compound; space group; method; result
α-F₃Ga; -; BLYP; "volume of the unit cell (hexagonal axes) 311.5 Å³; number of atoms in the cell 24"
orthorhombic Al₂As₃GaInP; Amm2; GFN1-xTB (tight binding); "unit cell volume (16 atoms) 367.2 Å³; volume per atom 22.95 Å³"
hexagonal HfNi₇; P-6m2; PBEsol; "conventional cell volume (8 atoms) 91.33 Å³; volume per atom 11.42 Å³"
TaVCN; R3m; PBE; "unit cell volume (hexagonal axes) 120.2 Å³; number of atoms in the cell 12; volume per atom 10.02 Å³"
Pt3Ni4; R-3m; MEAM (force field); "conventional cell volume (hexagonal axes) 273.6 Å³; number of atoms in the cell 21"
anti-K2NiF4-type Ca₄OSb₂; -; PBEsol; "unit cell volume 347.2 Å³; number of formula units Z 2"
tetragonal Al₂PbS₄; I422; SG4; unit cell volume (Z = 2) 310.4 Å³
monoclinic Au₃Cu; P2₁/m; PBEsol; "unit cell volume 251.6 Å³; number of formula units Z 4"
cubic Cu₃Ni₄O₁₂Y; Im-3; r2SCAN+U; "volume of the conventional unit cell (Z = 2) 371.2 Å³; volume per atom 9.280 Å³"
face-centered cubic K; -; LDA; "cell volume V 256.5 Å³; number of atoms in the cell 4"
In3Al3As4Bi2; Cm; PET-OMAD-S (machine-learned potential); "cell volume V 678.5 Å³; number of atoms in the cell 24"
zircon-type LuO₄V; -; PBEsol; "unit-cell volume (Z = 4) 304.7 Å³; volume per atom 12.70 Å³"
triclinic NbS₃; -; HSE06+D3; "conventional cell volume 304.6 Å³; number of atoms in the cell 16"
orthorhombic C₄NbTi₃; Cmmm; LDA; "unit-cell volume 160.9 Å³; number of formula units Z 2; volume per atom 10.06 Å³"
tetragonal Ir₂RuZr; P4/mmm; optB88-vdW; volume of the unit cell (Z = 1) 62.77 Å³
rhombohedral AlN₄Sc₂Y; R3m; PBEsol; "cell volume V (hexagonal axes) 269.1 Å³; number of formula units Z 3"
monoclinic Ge₅Mo₃Si; C2; HISS; "cell volume 257.6 Å³; number of atoms in the cell 18"
Al₂O₄Zn spinel; Fd-3m; r2SCAN; "unit cell volume 527.6 Å³; number of atoms in the cell 56"
hexagonal GeS; P6₃mc; r2SCAN+D4; unit cell volume (8 atoms) 170.9 Å³
tetragonal AuPt₃Sn₄Sr₂; P-4m2; r2SCAN; volume of the unit cell (10 atoms) 236.1 Å³
orthorhombic MoN₈Nb₇; Pmm2; PET-OMat-S (machine-learned potential); "unit cell volume 172.9 Å³; number of atoms in the cell 16"
hcp Pd; -; r2SCAN; "unit cell volume 30.00 Å³; number of atoms in the cell 2"
hexagonal GeIrPd; P-62m; rev-vdW-DF2; unit cell volume (Z = 3) 138.9 Å³
Cd2Al; Immm; r2SCAN; "unit-cell volume (6 atoms) 122.5 Å³; volume per atom 20.42 Å³"